Simulation summary

Calculations on CrRh<sub>3</sub> [Pm-3m, no. 221] with r²SCAN (remark: doubtful) yield a unit cell volume of 54.52 Å³ and a number of atoms in the cell of 4.